{"formula": "Sr4Al6WO16", "sg": "I-43m", "xc": "r2SCAN", "volume of the conventional unit cell [Å³]": 866.2, "number of atoms in the cell": 54}
{"formula": "W6B", "sg": "Cmcm", "xc": "r2SCAN", "volume of the conventional unit cell (28 atoms) [Å³]": 401.2}
{"formula": "Ac2O3", "sg": "C2/m", "xc": "r2SCAN", "volume of the conventional unit cell (70 atoms) [Å³]": 1295}
{"formula": "Sn2Nb2O7", "sg": "C2/c", "xc": "r2SCAN+rVV10", "volume of the conventional unit cell [Å³]": 603.2, "number of formula units Z": 4, "volume per atom [Å³]": 13.71}